| Crystal | Space group | Method | Result |
|---|---|---|---|
| ordered ScCuSTe₀.₅Se₀.₅ | Cm, #8 | DFT-r2SCAN | mean electron mass 1.29 electron masses |
| MnGa₂AsO₈ | Cmmm, #65 | r2SCAN+U | colour CIELAB (L*) 48; colour CIELAB (a*) -5; colour CIELAB (b*) -6; colour CIELAB (C*) 8 |